DFT results

SnAu in Pm-3m
functional: GGA-PBEsol
cell volume V (Z = 1): 42.34 Å³

Mg<sub>2</sub>SiO<sub>4</sub> in Fd-3m
functional: r²SCAN
cell volume V (Z = 8): 523.9 Å³

hexagonal delafossite CuScO<sub>2</sub>
functional: rigid-ion Morse (force field)
cell volume V: 101.8 Å³
number of atoms in the cell: 8
volume per atom: 12.72 Å³

Sr<sub>8</sub>Si<sub>3</sub>GeO<sub>16</sub> in P1
functional: GGA-PBEsol
cell volume V (28 atoms): 391.4 Å³
volume per atom: 13.98 Å³

GaAl<sub>3</sub>AsP<sub>2</sub>Bi in Cm
functional: LDA
cell volume V (16 atoms): 369.4 Å³

Ir<sub>3</sub>MoHf<sub>4</sub> in I4/mmm
functional: r²SCAN
cell volume V: 278.6 Å³
number of formula units Z: 2

FeHfSi<sub>2</sub> in Immm
functional: r²SCAN
cell volume V (Z = 12): 670.1 Å³

Ti6AlSb2 in P-62m
functional: SevenNet-l3i5 (machine-learned potential)
remark: doubtful: it relaxed to a cell whose proportions differ from the given one's by over 8%
cell volume V (Z = 1): 164.0 Å³

rhombohedral Cu2YBiO6 in R3
functional: GGA-PBEsol
cell volume V (hexagonal axes): 332.2 Å³
number of atoms in the cell: 30
volume per atom: 11.07 Å³

full-Heusler Ni2HfSn in Fm-3m
functional: RPBE
cell volume V: 254.7 Å³
number of atoms in the cell: 16
volume per atom: 15.92 Å³

CaLaZnIn in Imm2
functional: HSE
cell volume V (Z = 2): 226.7 Å³
volume per atom: 28.33 Å³

Hf<sub>2</sub>MnSr<sub>3</sub>O<sub>9</sub> in P-3m1
functional: r2SCAN+U
cell volume V (Z = 1): 192.4 Å³
volume per atom: 12.83 Å³

Ga<sub>4</sub>PSb<sub>3</sub> in P-4m2
functional: SevenNet-0+D3(BJ) (machine-learned potential)
cell volume V: 209.1 Å³
number of formula units Z: 1

PtPd<sub>3</sub>Mo<sub>4</sub> in Fmm2
functional: SOGGA
cell volume V (32 atoms): 467.2 Å³

Na<sub>4</sub>PuO<sub>4</sub>(OH)<sub>3</sub>·2H<sub>2</sub>O in P-1
functional: r2SCAN+U
cell volume V (42 atoms): 457.4 Å³
volume per atom: 10.89 Å³

LiGe<sub>2</sub>P<sub>3</sub> in Cc
functional: PET-MAD-S 1.6 (machine-learned potential)
cell volume V: 489.1 Å³
number of formula units Z: 4
volume per atom: 20.38 Å³

MoLaN<sub>3</sub> in Cmcm
functional: mBEEF
cell volume V: 303.4 Å³
number of formula units Z: 4

BaNiPb3 in I4mm
functional: r²SCAN
cell volume V (Z = 2): 281.8 Å³

C<sub>4</sub>HN<sub>5</sub> in P2<sub>1</sub>/c
functional: rVV10
cell volume V (40 atoms): 489.4 Å³

TiMg<sub>2</sub>GeO<sub>6</sub> in R3
functional: SevenNet-l3i5 (machine-learned potential)
cell volume V (hexagonal axes, 30 atoms): 309.9 Å³

PdAgZnAl in P4/nmm
functional: r²SCAN
cell volume V (8 atoms): 119.5 Å³

1T-TiSe<sub>2</sub>
functional: LDA
cell volume V (Z = 1): 59.37 Å³

H<sub>2</sub>P<sub>2</sub>ZrO<sub>6</sub> in P-3
functional: PET-OMat-S+D3(BJ) (machine-learned potential)
cell volume V (11 atoms): 136.5 Å³
volume per atom: 12.41 Å³

Pt<sub>3</sub>Ba in R-3m
functional: PET-OMat-S (machine-learned potential)
cell volume V (hexagonal axes): 303.9 Å³
number of formula units Z: 3

HfAu2 in I4/mmm
functional: r²SCAN
cell volume V (Z = 2): 110.1 Å³
volume per atom: 18.34 Å³

Ni<sub>2</sub>Fe<sub>3</sub>Si<sub>3</sub> in P6<sub>3</sub>/mcm
functional: r²SCAN
cell volume V: 180.0 Å³
number of formula units Z: 2

Fe<sub>4</sub>ZnMgO<sub>8</sub> in R3m
functional: r2SCAN+U
cell volume V (hexagonal axes, 42 atoms): 446.5 Å³

CsCaI3 in Cmcm
functional: r²SCAN
cell volume V (Z = 4): 896.0 Å³

Ni<sub>5</sub>Co<sub>3</sub>Ge<sub>4</sub> in P3m1
functional: SevenNet-l3i5 (machine-learned potential)
cell volume V: 141.0 Å³
number of formula units Z: 1
volume per atom: 11.75 Å³

CuTe<sub>2</sub>I in P2<sub>1</sub>/c
functional: r2SCAN+D3
cell volume V: 502.9 Å³
number of formula units Z: 4

antiferrodistortive TiSrO<sub>3</sub>
functional: LDA
cell volume V (20 atoms): 229.0 Å³
volume per atom: 11.45 Å³

SrBaF<sub>2</sub>Cl<sub>2</sub> in Imma
functional: GGA-PBE
cell volume V: 538.4 Å³
number of formula units Z: 4